DFT results

[HSE06] Ba3SiO [Pnma]: magnetic moment = 0.00 μB/formula unit
[r2SCAN+rVV10] Cl6MgMn2 [#12]: net magnetisation per formula unit = 0.00 μB
[r²SCAN] Co3V [#194]: magnetic moment = 1.9 μB/formula unit
[r²SCAN] Ca3Ag4Au3 [P21/m]: total magnetic moment = 0.00 μB per formula unit
[r2SCAN+rVV10] Y4Ir7Ge6 [Im-3m]: total spin moment per formula unit = 0.00 μB
[HSE06] B2LiO6Ta [#148]: magnetic moment = 0.00 μB/formula unit
[r²SCAN] AlCuSSe [#24]: net magnetic moment = 0.00 μB/formula unit
[r2SCAN+U] Fe3KO5 [#146]: net moment per formula unit = 0.00 μB
[r²SCAN] Ca2Ni4SiP3 [P4mm]: net magnetic moment = 0.00 μB per formula unit
[r2SCAN+U] As4Ca3Cu3O16 [#14]: total magnetic moment per formula unit = 1.00 μB
[r2SCANh] EuO4W [#88]: magnetic moment per formula unit = 7.00 μB
[r2SCAN+rVV10] Ag2KSbSe4 [#40]: net moment = 0.00 μB/formula unit